First-principles data

Within HSE06, cubic InRhCuHf (F-43m, no. 216) (remark: without LO-TO splitting) is found to have a highest-frequency Γ mode without LO–TO splitting of 167 cm⁻¹. monoclinic Cu$_{3}$POSe$_{3}$ (Cm, no. 8) was studied in HSE06 + SOC, where its S (undoped, 600 K) equals -419 μV/K and its S (undoped, 900 K) equals -259 μV/K. orthorhombic RbF (rubidium fluoride) (Cmcm, no. 63) was studied in r2SCAN, where its volumetric mass density equals 4.35 g/cm^3, its energy relative to competing phases equals 55 meV atom⁻¹ and its energy of cohesion equals 3.63 eV/atom. Experimentally, RbF (NaCl structure, Fm-3m) has a cohesive energy of 3.54 eV per atom. Experimentally, RbF (rock-salt, Fm-3m) has a density of 3.74 g/cm³. monoclinic AgCeF$_{5}$ (C2/c, no. 15) was studied in HSE06, where its theoretical energy gap equals 2.44 eV. Zr2Au3Zn5 (Cmc21) was studied in r2SCAN, where its saturation magnetisation μ_0M_s equals 0.025 T and its spin polarization ratio at the Fermi level equals 1 %. Hf2NbIn (P4/mmm) was studied in r2SCAN, where its shear modulus equals 49.2 GPa, its Young's modulus (Y) equals 129 GPa, its Poisson's ratio (μ) equals 0.31, its volumetric mass density equals 11.2 g/cm^3, its bulk modulus (K) equals 115 GPa and its A$_{U}$ equals 1.7. Within r2SCAN, tetragonal Ga$_{3}$Ni$_{4}$V (P4/mmm, no. 123) is found to have a mean net atomic charge of V from Bader analysis of 1.00 e, a mean net atomic charge of Ni from Bader analysis of -0.49 e and a mean net atomic charge of Ga from Bader analysis of 0.32 e. amorphous germanium-silicon-selenium-sulfur (25 at.% Ge, 8 at.% Si, 33 at.% Se and 34 at.% S) was studied in r2SCAN+rVV10 (remark: a learned potential made the glass), where its ⟨Z*⟩ of Ge equals 2.43 e, its ⟨Z*⟩ of S equals -1.33 e, its ⟨Z*⟩ of Se equals -1.03 e and its ⟨Z*⟩ of Si equals 2.38 e. hexagonal Pd$_{3}$AcLi$_{2}$ (P6/mmm, no. 191) was studied in r2SCAN, where its E$_{f}$ equals -0.61 eV/atom. N-type conduction in orthorhombic FeTaP (Pnma, no. 62) was studied in r2SCAN + SOC (remark: The undoped crystal's own electrons and holes change the coefficient by 10 μV/K or more up to 10²¹ per cm³ at 300 K, up to 10²¹ at 600 K and up to 10²¹ at 900 K, and the second set's often at heavier doping and lower temperature too. Those values hang on the overlap, and on giving electrons and holes the same relaxation time. r2SCAN can close a real gap. HSE06 gives these bands no gap), where its Seebeck coefficient at 300 K and a carrier concentration of 1e+18 cm⁻³ equals -5 μV/K, its Seebeck coefficient at 300 K and a carrier concentration of 1e+19 cm⁻³ equals -5 μV/K, its Seebeck coefficient at 300 K and a carrier concentration of 1e+20 cm⁻³ equals -4 μV/K and its Seebeck coefficient at 300 K and a carrier concentration of 1e+21 cm⁻³ equals -3 μV/K. Within r2SCAN+U, orthorhombic Pu$_{2}$CoZnO$_{8}$ (Cmmm, no. 65) is found to have an electron effective mass along [001] of 1.3 m_0 and an electron effective mass m$_{e}$* along the b direction of 9.9 m_0. Pt2Se3 (R-3m) was studied in optB86b-vdW, where its net magnetic moment μ equals 0.00 Bohr magnetons per atom. Within HSE06, triclinic C$_{16}$H$_{12}$N$_{3}$O$_{4}$Re (P-1, no. 2) is found to have a theoretical energy gap of 3.35 eV. tetragonal IrCoGe$_{4}$ (P4/mmm, no. 123) was studied in r2SCAN, where its density of states at the Fermi level equals 0.40 per eV per atom. Within r2SCAN+U, monoclinic CoSrAs$_{2}$O$_{7}$ (P2$_{1}$/c, no. 14) (temperature: 600 K) is found to have a κ$_{lat}$ (a axis) of 1.5 W/m-K, a lattice thermal conductivity along the b axis of 1.5 W/m-K and a κ$_{L}$ along c of 1.4 W/m-K. rhombohedral PdTiS$_{2}$ (R-3m, no. 166) was studied in AM05, where its density of states within about 0.2 eV of the Fermi energy equals 0.611 states/eV per atom and its ⟨v$_{F}$⟩ equals 3.377 10⁵ m/s. Within r2SCAN shifted to the HSE06 gap, Na2(SH)Br (P21/m) is found to have a n at 589 nm along the indicatrix axis 34° from the crystallographic c axis of 1.76, a n$_{b}$(589 nm) of 1.76 and a real part of the refractive index at 589 nm with the electric field 40° off the a axis of 1.77. Within r2SCAN+U, monoclinic W$_{2}$CrAlO$_{8}$ (P2/c, no. 13) (remark: without LO-TO splitting) is found to have a highest-frequency Γ mode without LO–TO splitting of 839 cm⁻¹. Within r2SCAN+rVV10, a (110) slab of chalcopyrite copper gallium telluride (I-42d, no. 122) (against: TiO2) is found to have a surface IE (semilocal DFT) of 4.76 eV and a surface electron affinity E$_{ea}$ calculated with a semilocal XC functional of 3.98 eV. GaAs(001) covered by HfSn was studied in r2SCAN with HSE06 band edges (remark: this method failed its lab check), where its n-type SBH equals 0.45 eV and its p-type SBH equals 0.78 eV. orthorhombic BeV$_{2}$Si$_{3}$ (C222$_{1}$, no. 20) was studied in r2SCAN, where its net magnetic moment μ equals 0.00 Bohr magnetons per atom. Sr2NiBiN (P4/mmm) was studied in r2SCAN, where its closest Ni–N contact distance equals 1.78 angstrom, its closest Sr–N contact distance equals 2.88 angstrom and its closest Sr–Bi contact distance equals 3.38 angstrom. monoclinic Al$_{2}$Te$_{2}$BrCl (Cm, no. 8) was studied in r2SCAN+rVV10, where its hole effective mass along the b axis equals 0.25 m_0, its hole effective mass m$_{h}$* at 32° from the (001) normal equals 2.5 m_0 and its hole effective mass at 9° from [10−1] equals 3.7 m_0. A (010) slab of orthorhombic W$_{2}$VGeSi$_{5}$ (Fmm2, no. 42) (film 6.8 angstroms in thickness) was studied in r2SCAN, where its surface formation energy equals 2.43 J m⁻². Within r2SCAN, Sr6SeTeS4 (C2) (remark: doubtful) is found to have an effective mass of electrons of 0.40 m_0. tetragonal PtBaGe$_{3}$ (I4mm, no. 107) was studied in HSE06, where its density of states within about 0.2 eV of the Fermi energy equals 0.291 states/eV per atom. Within a learned potential, amorphous Al45La44Si11 oxide is found to have a specific mass of 4.588 g/cm^3, an atomic density of 69.755 atoms/nm³ and a mean cationic coordination number of 5.436. rutile manganese dioxide was studied in r2SCAN+U, where its electron effective mass in the ab plane equals 0.29 m_0 and its electron effective mass along [001] equals 1.7 m_0. Ba on Au's site in Sm3Au3Bi4 (I-43d) was studied in r2SCAN+rVV10 with HSE06 band edges, where its zero-phonon line (ZPL) for hole capture at q = -1 equals 0.54 eV, its lattice relaxation energy for hole capture by the -1 charge state equals 0.04 eV, its luminescence peak if a centre of charge -1 captures a hole radiatively equals 0.50 eV and its luminescence band width at 300 K for capture of a hole by the defect with charge -1 equals 0.11 eV. monoclinic Zn$_{2}$CuCsCl$_{6}$ (C2/c, no. 15) was studied in r2SCAN + SOC, where its SOC-induced valence-band spin splitting equals 0.00 meV, its valence-band spin-splitting strength α$_{v}$ equals 0.00 eV Å, its spin-orbit-induced spin splitting in the conduction band equals 0.00 meV and its spin-splitting strength α in the conduction band equals 0.00 eV Å. MgPd2F8 (C2/m) was studied in r2SCAN, where its mean-field critical temperature equals 504 K and its Weiss temperature θ$_{W}$ equals -492 K. Within r2SCAN, monoclinic Pd$_{4}$Sr$_{3}$Si$_{2}$ (C2/m, no. 12) is found to have a closest Pd–Si contact distance of 2.49 angstrom and a closest Sr–Pd contact distance of 3.13 angstrom.